We ran r2SCAN meta-GGA on Sn<sub>3</sub>Au<sub>4</sub>MgLa<sub>2</sub> (space group P-4m2) and found that its magnitude of C<sub>Q</sub>(Mg) is 2.40 MHz and its highest Mg NQR frequency is 0.721 MHz.
We ran r2SCAN meta-GGA on VNb<sub>4</sub>Ta (space group P4/mmm) and found that its magnitude of C<sub>Q</sub>(V) is 1.09 MHz and its highest V NQR frequency is 0.234 MHz.
We ran r2SCAN meta-GGA on Zr2Pd9Sb (space group P4/mmm) and found that its magnitude of C<sub>Q</sub>(Sb) is 66.2 MHz and its highest Sb NQR frequency is 19.8 MHz.
When SnAlPd<sub>6</sub>Ba<sub>2</sub> (space group C2/m) is calculated with r2SCAN meta-GGA, the magnitude of C<sub>Q</sub>(Al) is 16.2 MHz, the highest Al NQR frequency is 4.87 MHz, the tin electric field gradient (V<sub>zz</sub>) is -19.1 ×10²¹ V/m² and the Sn-site field-gradient asymmetry parameter is 0.23.
We ran r2SCAN meta-GGA on Bi<sub>2</sub>PdZr<sub>6</sub> (space group P-62m) and found that its magnitude of C<sub>Q</sub>(Bi) is 52.7 MHz and its highest Bi NQR frequency is 8.78 MHz.
We ran r2SCAN meta-GGA on CuIn2 (space group C2/c) and found that its magnitude of C<sub>Q</sub>(In) is 96.3 MHz and its highest In NQR frequency is 16.0 MHz.
When Rh<sub>3</sub>Sc<sub>2</sub>Ca (space group P4/mmm) is calculated with r2SCAN meta-GGA, the magnitude of C<sub>Q</sub>(Sc) is 2.01 MHz and the highest Sc NQR frequency is 0.431 MHz.
When FeNaRb<sub>2</sub>OF<sub>5</sub> (space group I4mm) is calculated with r2SCAN+U, the magnitude of C<sub>Q</sub>(Na) is 1.07 MHz, the highest Na NQR frequency is 0.537 MHz, the iron electric field gradient (V<sub>zz</sub>) is -1.70 ×10²¹ V/m², the Fe-site field-gradient asymmetry parameter is 0.01, the oxygen electric field gradient (V<sub>zz</sub>) is 14.1 ×10²¹ V/m² and the O-site field-gradient asymmetry parameter is 0.00.
When Li<sub>6</sub>NI<sub>2</sub>Br (space group I4/m) is calculated with r2SCAN meta-GGA, the magnitude of C<sub>Q</sub>(I) is 74.0 MHz and the highest I NQR frequency is 22.2 MHz.
We ran r2SCAN+rVV10 on C10H12MnN2O8S2 (space group P21/c) and found that its magnitude of C<sub>Q</sub>(Mn) is 21.5 MHz, its highest Mn NQR frequency is 5.99 MHz, its sulfur electric field gradient (V<sub>zz</sub>) is 1.24 ×10²¹ V/m², its S-site field-gradient asymmetry parameter is 0.45, its magnitude of C<sub>Q</sub>(S) is 2.08 MHz and its highest S NQR frequency is 1.07 MHz.
When GaSr<sub>3</sub>Sb (space group C2/m) is calculated with r2SCAN+rVV10, the magnitude of C<sub>Q</sub>(Sb) is 91.7 MHz and the highest Sb NQR frequency is 26.7 MHz.
When SrCdAsI (space group R-3m) is calculated with r2SCAN+rVV10, the magnitude of C<sub>Q</sub>(I) is 51.6 MHz and the highest I NQR frequency is 15.5 MHz.